r2SCAN+rVV10 shifted to the HSE06 gap predicts that C₂₄H₁₈BrCo₂KO₈ (space group P1̄) has a static index of refraction (electronic only) of 1.82, a high-frequency dielectric constant of 3.33, a 589 nm refractive index of 1.87, a Δn (long-wavelength limit) of 0.126, an optical anisotropy Δn (589 nm) of 0.183 and an Abbe's number of 22.

r2SCAN shifted to the HSE06 gap gives PuCoSb (space group F-43m) a static index of refraction (electronic only) of 4.55, a high-frequency dielectric constant of 20.7, a 589 nm refractive index of 4.77, a photon energy at which the direct absorption coefficient reaches 1 μm⁻¹ of 0.85 eV, a calculated absorption threshold measured from the band-gap energy of 0.27 eV and a photon energy at which the direct absorption coefficient reaches 10 μm⁻¹ of 1.15 eV.

Measurements on GdOF (phase not stated) find a refractive index of 1.8 (at 589 nm). r2SCAN shifted to the HSE06 gap predicts that GdOF (space group P4/nmm) has a static index of refraction (electronic only) of 1.79, a high-frequency dielectric constant of 3.20, a 589 nm refractive index of 1.81, a Δn (long-wavelength limit) of 0.055, an optical anisotropy Δn (589 nm) of 0.059 and an Abbe's number of 62.

r2SCAN+rVV10 shifted to the HSE06 gap predicts that C6H18O8P2Zn (space group C2/c) has a static index of refraction (electronic only) of 1.55, a high-frequency dielectric constant of 2.40, a 589 nm refractive index of 1.56, a Δn (long-wavelength limit) of 0.017, an optical anisotropy Δn (589 nm) of 0.018 and an Abbe's number of 72.